cubic Laves phase HfCr2 (elements: metals) was studied in DFT-PBEsol, where its minimum site-exchange energy of two unlike atoms equals 2.54 eV. dolomite-type MgCd(CO3)2 (R-3) was studied in r2SCAN+rVV10, where its net magnetic moment μ equals 0.00 μB per atom.